Q: What does DFT (r2SCAN) give for AlCdGe3Si3AsS [Cm]?
A: The cell volume is 445.6 Å³ and the number of formula units Z is 2.

Q: What does DFT (r2SCAN) give for MgK2F4 [I4/mmm]?
A: The cell volume (14 atoms) is 205.8 Å³.

Q: What does MEAM (force field) give for MnFe2Ni [P4/mmm]?
A: The cell volume is 47.20 Å³, the number of formula units Z is 1 and the volume per atom is 11.80 Å³.

Task: estimate the DFT-PBEsol result for Li2FeO3 [C2/m].
Answer: cell volume 191.1 Å³ and number of formula units Z 4

Q: What does DFT (r2SCAN) give for Ni15NbSb4 [P4/mmm]?
A: The cell volume (20 atoms) is 250.0 Å³ and the volume per atom is 12.50 Å³.

Q: What does PBE+D3(BJ) give for In4Se3S [Cm]?
A: The cell volume (16 atoms) is 456.6 Å³ and the volume per atom is 28.54 Å³.

Q: What does hybrid DFT (HSE06) give for Zn3Te2Cl2 [I213]?
A: The cell volume (28 atoms) is 749.7 Å³.

Task: estimate the DFT (r2SCAN) result for In3CdGeN5 [P21].
Answer: cell volume (20 atoms) 291.8 Å³